Simulation summary

| Formula | Symmetry | Functional | Remark | Mixing enthalpy with respect to Fmm2 Ge₃Sn₅ and Fmm2 Ge₃Pb₅ [meV atom⁻¹] |
|---|---|---|---|---|
| orthorhombic Ge₃Sn₂Pb₃ | Fmm2 | OFR2 | doubtful: it includes the strain energy of another functional's geometry | 17.14 |